## titanium monophosphide in Fm-3m, no. 225
PET-OMat-S (machine-learned potential) results
volume of the unit cell: 123.7 Å³
number of atoms in the cell: 8

## nickel(II) oxide in P6₃/mmc, no. 194
r2SCAN+U results
volume of the unit cell (Z = 2): 36.92 Å³

## Ti₂NbC in C2/m, no. 12
MS-B86bl results
volume of the unit cell (Z = 2): 114.6 Å³
volume per atom: 14.33 Å³

## LaCu₂Au in Cmcm, no. 63
HSEsol results
volume of the unit cell (16 atoms): 317.8 Å³

## Cd2Hg2SeTe3 in R-3m
PET-MAD-S 1.6 (machine-learned potential) results
volume of the unit cell (hexagonal axes): 653.3 Å³
number of formula units Z: 3

## LiHfIrGe in F-43m, no. 216
PET-MAD-S 1.6 (machine-learned potential) results
volume of the unit cell (16 atoms): 243.7 Å³

## CsSc₃Ta₂W₂O₁₆ in P2/c, no. 13
r2SCAN results
volume of the unit cell (Z = 2): 620.6 Å³

## Ga₄SeS₃ in Cm, no. 8
rVV10 results
volume of the unit cell: 373.2 Å³
number of formula units Z: 2
volume per atom: 23.32 Å³

## Cs₂InBr₅ in P4/mmm, no. 123
PET-OMat-S (machine-learned potential) results
volume of the unit cell: 352.2 Å³
number of formula units Z: 1

## RbPtF₆ in R-3m, no. 166
LDA results
volume of the unit cell (hexagonal axes): 328.6 Å³
number of atoms in the cell: 24
volume per atom: 13.69 Å³

## SnSi7 in Pm
r2SCAN results
volume of the unit cell: 173.8 Å³
number of formula units Z: 1

## BaIn2Ga2 in I4/mmm
PBEsol results
volume of the unit cell (Z = 2): 250.9 Å³
volume per atom: 25.09 Å³

## RbTiF₅ in Imma, no. 74
r2SCAN results
volume of the unit cell (Z = 4): 487.8 Å³

## 2H-tungsten diselenide
PET-OMat-S+D3(BJ) (machine-learned potential) results
volume of the unit cell: 120.0 Å³
number of formula units Z: 2

## SrGd2AlP3 in Cmce
PBE+U results
volume of the unit cell: 1329 Å³
number of atoms in the cell: 56

## Li₃CuAl₅ in P-3m1, no. 164
r2SCAN results
volume of the unit cell: 302.6 Å³
number of formula units Z: 2
volume per atom: 16.81 Å³

## Ge₃Si₃N₈ in R-3m, no. 166
revPBE results
volume of the unit cell (hexagonal axes): 396.0 Å³
number of formula units Z: 3

## Ga₅In₃As₈ in P3m1, no. 156
MACE-MPA-0 (machine-learned potential) results
volume of the unit cell (16 atoms): 416.8 Å³

## GeIn₂Te₄ in R-3m, no. 166
LDA results
volume of the unit cell (hexagonal axes, 21 atoms): 600.9 Å³
volume per atom: 28.61 Å³

## MoO(OH) in I4/m, no. 87
r2SCAN+U results
volume of the unit cell: 381.4 Å³
number of formula units Z: 8
volume per atom: 11.92 Å³

## Rb2NaZrOF5 in I4mm
SevenNet-l3i5+D3(BJ) (machine-learned potential) results
volume of the unit cell (20 atoms): 340.0 Å³

## Ti₂AsTe₂ in R-3m, no. 166
r2SCAN+rVV10 results
volume of the unit cell (hexagonal axes): 345.5 Å³
number of atoms in the cell: 15
volume per atom: 23.03 Å³

## Y6Pd2Li3Ag in I4mm
MACE-MPA-0 (machine-learned potential) results
volume of the unit cell: 573.4 Å³
number of formula units Z: 2
volume per atom: 23.89 Å³

## CoPt₃Ni₄ in P4/mmm, no. 123
EAM (force field) results
volume of the unit cell: 97.35 Å³
number of atoms in the cell: 8
volume per atom: 12.17 Å³

## SnFeH in Pmma
PBEsol results
volume of the unit cell (Z = 2): 69.03 Å³

## TaRuN in P4/nmm, no. 129
PBEsol results
volume of the unit cell: 70.76 Å³
number of atoms in the cell: 6
volume per atom: 11.79 Å³

## KNaAl₂Te₂S₂ in P-1, no. 2
r2SCAN+rVV10 results
volume of the unit cell (32 atoms): 925.4 Å³

## NbMoIr2Co4 in Cmmm
PBEsol results
volume of the unit cell: 198.8 Å³
number of formula units Z: 2

## Au₂In₂S₃Se in C2, no. 5
PBEsol results
volume of the unit cell: 380.7 Å³
number of formula units Z: 2

## MnRhCoAl in F-43m, no. 216
PBEsol results
volume of the unit cell (Z = 4): 196.2 Å³

## 3C-germanium carbide
r2SCAN results
volume of the unit cell: 95.28 Å³
number of atoms in the cell: 8
volume per atom: 11.91 Å³

## IrO3F in P21/c
r2SCAN+rVV10 results
volume of the unit cell (40 atoms): 471.2 Å³